We ran r2SCAN+rVV10 shifted to the HSE06 gap on CdZnGeSe4 (I-4) and found that its calculated absorption onset relative to the band gap is 0.06 eV, its threshold energy for direct absorption of 10 per micrometer is 2.69 eV, its linear absorption coefficient (direct transitions, 589 nm) is 2.2 per μm and its limiting efficiency of a 0.5-micrometre-thick solar cell based on the direct absorption spectrum is 23.2 %.
When gamma′-Co4N (+2% axial strain along [001] at fixed cross-section) is calculated with PBEsol+DMFT, the maximum PM-phase persistent d-shell moment is 1.722 μB and the maximum instantaneous local moment of a d shell is 1.916 μB.
We ran PBEsol+DMFT on NiBiO4 (I41md) and found that its maximum PM-phase persistent d-shell moment is 0.826 μB and its maximum instantaneous local moment of a d shell is 1.392 μB.
When dimolybdenum carbide (010) deposited on beryllium selenide (110) is calculated with r2SCAN+rVV10 (remark: this method failed a lab check: work of separation), the separation work is 1.94 J/m^2.
When the (010) surface of GaV3O8 (Cm) (ending in GaV3O8 over GaV3O8) is calculated with r2SCAN+U, the Δz of surface Ga (positive away from the slab center) is -0.17 angstrom and the Δz of surface V (positive away from the slab center) is -0.09 angstrom.
When a neutral S vacancy defect (v_S) in Rh3InPbS2 (R-3m) (supercell of 28 atoms) is calculated with HSE06, the density of states within about 0.4 eV of the Fermi energy is 0.242 states/eV per atom.
We ran r2SCAN on Nb2WB2 (P4/mbm) and found that its ΔEf is -0.69 eV/atom.
We ran r2SCAN+rVV10 on yttrium dihydride (111) deposited on ceria(111) and found that its shortest film–substrate distance is 2.13 angstrom and its dipole potential step across the interface is -1.68 eV.
When SrPt2Zn2 (I4/mmm) is calculated with r2SCAN, the average QTAIM charge of Sr is 1.43 e, the average QTAIM charge of Pt is -1.04 e and the average QTAIM charge of Zn is 0.32 e.
When ZB GaAs (wavelength: 850, thickness: 600, diameter: 5, bias: 1.2, gap: HSE06, bands: hse06) is calculated with AMSET (on HSE06's bands), the electron mobility in the photodiode is 6012.0 cm²/Vs and the hole mobility in the photodiode is 349.8 cm²/Vs.
When Zn3BeSe4 (P-43m) is calculated with r2SCAN, the static dielectric constant is 9.1.
We ran r2SCAN on the (0001) facet of ScCrS3 (R-3) (Cr-terminated, with 3 S beneath, from the bulk band edges) and found that its CBM depth below vacuum is 6.19 eV.